First-principles data

crystal	space group	case	method	remark	result
rutile MgF2	P42/mnm	at 300 K	DFT (r2SCAN)	-	median MFP of heat-carrying phonons 16 nm; thermal-conductivity-weighted median phonon group velocity 3.9 km/s; thermal-conductivity-weighted median phonon lifetime 4.2 ps
As8 Cd1 Ga6 Ge1(100) surface	Imm2, no. 44	-	DFT (r2SCAN)	-	specific surface energy 0.64 J m⁻²
Nb1 S4 Se2 Ta2	Cm, no. 8	-	r²SCAN+rVV10	-	shear modulus μ 29.3 GPa; elastic modulus (E) 73.2 GPa; Poisson's ratio 0.25; theoretical density 6.61 g/cm^3; inverse volume compressibility 36.1 GPa; universal elastic anisotropy index 6.1
Ca1 Co1 Ga2 Mg1	P4/mmm, no. 123	-	DFT (r2SCAN)	-	density of electronic states g(E) within roughly 0.2 eV on either side of the Fermi level 0.243 states/eV per atom; spin polarization around the Fermi energy 67.86 %; maximum site-projected spin moment 0.914 μB
Ag1 Au2 Y1 Zn2	P3̄m1, no. 164	-	DFT (r2SCAN)	-	bare conduction-electron plasma energy E_p 5.88 eV; minimum unscreened ħω_p over polarizations 5.16 eV; ħω of the lowest plasmon 11.63 eV; plasmonic figure of merit −ε′/ε″ at 633 nm 0.53; absorptance averaged over the solar spectrum in the opaque limit 29 %; luminous transmittance of a 10 nm thick film 29 %
Ta₄AlC₃(0001)/SrTiO₃(100) interface	-	-	r²SCAN+rVV10	-	shortest film–substrate distance 2.12 Å; interface dipole potential step ΔV 1.00 eV
BAl6As6Sb	R3m	-	MACE-MPA-0 (machine-learned potential)	-	formation energy -0.24 eV/atom
Ca2 Ga1 Pt7 Si3	I4̄m2, no. 119	-	DFT (r2SCAN)	-	magnitude of e²qQ/h at the Ga site 3.53 MHz; maximum gallium nuclear quadrupole resonance (NQR) frequency 1.77 MHz
ordered CuGaSe₀.₅S₁.₅	C2, no. 5	-	DFT (r2SCAN)	-	electron effective mass at 8° from the normal to the bc plane 0.16 m_e; electron effective mass along b 0.17 m_e; electron mass 8° off the c-axis 0.17 m_e
Cs1 Cu1 Si2	P4₂/mmc, no. 131	-	DFT (PBEsol)	-	computed E_g (direct) 0.474 eV
S24 Zr13(001) surface	P1̄, no. 2	S (out of 4 S) termination above a half-occupied layer of Zr, 3 S (out of 4 S), 2 Zr, 4 S, 2 Zr, 4 S and 3 Zr	DFT (r2SCAN)	-	shift of the outer S atoms toward the vacuum, relative to the slab midplane -0.07 Å
N1 Nb1 O3 Sr2	Cmcm, no. 63	-	DFT (r2SCAN)	-	C11 238 GPa; C12 96.8 GPa; C13 84.9 GPa; C22 213 GPa; C23 71.8 GPa; C33 239 GPa
Fe4 Ni1 O8 Zn1	R3m, no. 160	-	r²SCAN+U and HSE06	-	largest longitudinal piezoelectric stress constant 0.22 C/m²; maximum longitudinal piezoelectric coefficient d_33* 1.1 pC/N; highest piezoelectric d constant for shear deformation 1.8 pC/N; magnitude of d_h 0.3 pC/N; largest longitudinal piezoelectric voltage constant 10.8 mV m/N; largest electromechanical coupling k_t² 0.2 %
As1 C2 Ge1 Sc4	P6̄m2, no. 187	-	DFT (r2SCAN)	-	bulk modulus B 113 GPa
C₂H₂O₄	P2₁/c, no. 14	-	r²SCAN+rVV10 shifted to the HSE06 gap	-	refractive index in the long-wavelength limit 1.62; high-frequency dielectric constant ε_∞ 2.64; n at 589 nm 1.64; long-wavelength refractive-index anisotropy 0.139; birefringence (λ = 589 nm) 0.144; constringence 50
Rb2KNi2F7	I4/mmm	at 300 K	r²SCAN+U	-	median MFP of heat-carrying phonons 14 nm; thermal-conductivity-weighted median phonon group velocity 2.4 km/s; thermal-conductivity-weighted median phonon lifetime 5.7 ps
Al1 Na1 O4 Zr1	I4̄, no. 82	-	MACE-MPA-0 (machine-learned potential)	without LO-TO splitting	highest phonon wavenumber at q = 0 (without LO–TO splitting) 793 cm⁻¹
Ge2 Mg1 Mn1 O6	C2/c, no. 15	-	r²SCAN+U and HSE06	-	highest LO frequency of the IR-active modes 894 cm⁻¹
ScRhGa5	P4/mmm	-	DFT (PBEsol)	-	wavenumber of the lowest-lying optical phonon at the Brillouin zone centre (negative if imaginary) 91.62 cm⁻¹; basal-plane ρ_e-ph at 300 K 14.85 μΩ-cm; e-ph resistivity at 300 K (I ∥ c) 21.56 μΩ-cm; electron-phonon coupling constant λ 0.370; electronic mean free path at T = 300 K 9.090 nm
ordered Cs₀.₅Rb₀.₅BF₄	R3̄m, no. 166	-	r²SCAN shifted to the HSE06 gap	-	threshold energy for direct absorption of 1 per micrometer 10.80 eV; computed E_onset − E_g 0.70 eV; threshold energy for direct absorption of 10 per micrometer 11.34 eV; α_dir(589 nm) 0.00 per μm; theoretical maximum power conversion efficiency of a 0.5 μm thick solar cell from direct absorption 0.0 %
Ge1 Li4 O4	Cmcm, no. 63	-	DFT (r2SCAN)	-	√⟨u_a²⟩ of Li at 298 K 0.101 Å; r.m.s. amplitude of vibration of lithium parallel to the b axis at 298 K 0.100 Å; root mean square atomic displacement (Li, ∥ c, 298 K) 0.103 Å; √⟨u_a²⟩ of Ge at 298 K 0.062 Å; r.m.s. amplitude of vibration of germanium parallel to the b axis at 298 K 0.066 Å; root mean square atomic displacement (Ge, ∥ c, 298 K) 0.064 Å
Ge1 Pd3 Sr2	R3̄m, no. 166	-	DFT (r2SCAN)	-	minimum Pd–Ge interatomic distance 2.70 Å; minimum Sr–Pd interatomic distance 3.11 Å
MgHgTe2	I-42d	-	r²SCAN and r²SCAN+rVV10	-	highest LO frequency of the IR-active modes 269 cm⁻¹
In1 Pd1	P6/mmm, no. 191	-	MACE-MPA-0 (machine-learned potential)	-	bulk modulus B 82 GPa
Cu2Hg0.75Co0.25SnS4	I-42m	random alloy	DFT (r2SCAN)	-	mixing energy per atom (ΔE_mix) 4.0 meV atom⁻¹; interaction parameter Ω 0.171 eV per shared site; net spin magnetic moment per atom 0.00 Bohr magnetons per atom; theoretical density 5.38 g/cm^3; V/V_Vegard − 1 -0.1 %
O4 Se1 Sr1	Cmce, no. 64	-	DFT (r2SCAN)	-	band-gap shift per unit pressure 45.1 meV/GPa; computed ∂E_g/∂(ln V) -2.63 eV; computed direct-gap volume deformation potential a_V -2.99 eV; inverse volume compressibility 58.3 GPa
Fe1 O1 Pd1 Te1	Pmmn, no. 59	↑↑ spin arrangement	optB86b-vdW	-	magnetic moment per atom 0.77 Bohr magnetons per atom
Ba6 O26 Sr6 Tl1	P1̄, no. 2	-	DFT (r2SCAN)	-	theoretical density 5.28 g/cm^3; energy relative to competing phases 61 meV atom⁻¹; cohesive energy E_c 4.46 eV/atom
As1 Pd1 Y1	Pnma, no. 62	-	r²SCAN+rVV10	-	computed bandgap energy 0.00 eV
ScFe2Ga4	I4/mmm	at 6 GPa	MS1	-	density of electronic states g(E) within roughly 0.2 eV on either side of the Fermi level 0.359 states/eV per atom; spin polarization around the Fermi energy -2.08 %; maximum site-projected spin moment 1.825 μB
Cu1 Gd2 Si3	Fmmm, no. 69	-	DFT (r2SCAN)	-	average Gd Bader charge 1.51 e; average Cu Bader charge -0.73 e; average Si Bader charge -0.76 e
H1 I1 Se1 Tl2	P2₁/m, no. 11	-	r²SCAN+rVV10	-	EFG tensor eigenvalue V_zz for I 8.00 ×10²¹ V/m²; iodine electric field gradient (EFG) asymmetry parameter 0.56; magnitude of e²qQ/h at the I site 133 MHz; maximum iodine nuclear quadrupole resonance (NQR) frequency 37.9 MHz